Computed values

formula  space group  case  functional  result  measured
Hf2ON2  P1, No. 1  -  DFT (r2SCAN)  E_hull 6 meV per atom; E_coh 7.49 eV/atom; ρ_calc 10.48 g/cm^3; formation energy E_f calculated with spin–orbit coupling (SOC) -2.460 eV/atom  -
MoYN3  Ama2, No. 40  biaxially strained by +1.5% in the (010) plane, cell otherwise fixed  DFT (r2SCAN)  calculated minimum direct band gap 1.508 eV  -
GaZnON  R3m, No. 160  -  QSGW with the vertex  bandgap Eg (QSGW + vertex) 3.45 eV; smallest direct gap in vertex-corrected quasiparticle self-consistent GW 3.45 eV  -
ZnSiO3  Ibam  -  DFT (r2SCAN)  ε∞ 2.80; phonon contribution to the static permittivity 3.24; refractive index n 1.67; birefringence magnitude 0.084; reflectance R (hν < Eg) 0.063; electronic polarizability volume 5.53 Å³ per formula unit  ZnSiO3 (amorphous): refractive index = 1.65 (at 589 nm)
HfMgNa2O4  P2/m, No. 10  -  r2SCAN shifted to the HSE06 gap  long-wavelength limit of the optical refractive index n∞ 1.78; ε∞ 3.17; real part of the complex refractive index at 589 nm 1.81; Δn (long-wavelength limit) 0.091; birefringence (λ = 589 nm) 0.097; constringence 47  -
indium vanadate  Cmcm, No. 63  neutral vacant vanadium site (Va(V)), at the V-rich extreme  DFT (r2SCAN)  ΔEf without atomic relaxation 16.45 eV; change in net magnetic moment 1 μB  -
Cu2HgSiSe4  I-42m  (101) surface, ending in half a plane of Hg over Se  DFT (r2SCAN)  avg. surface energy γs 0.37 J/m2; isotropic part of the mean tensile surface stress -0.2 N/m  -
FeTh2S5  C2/c  -  DFT (r2SCAN)  phonon contribution to the Helmholtz free energy (T = 50 K) 34 meV per atom; phonon contribution to the Helmholtz free energy (T = 100 K) 30 meV per atom; phonon contribution to the Helmholtz free energy (T = 200 K) 12 meV per atom; phonon contribution to the Helmholtz free energy (T = 298 K) -17 meV per atom; phonon contribution to the Helmholtz free energy (T = 600 K) -147 meV per atom; phonon contribution to the Helmholtz free energy (T = 1000 K) -379 meV per atom  -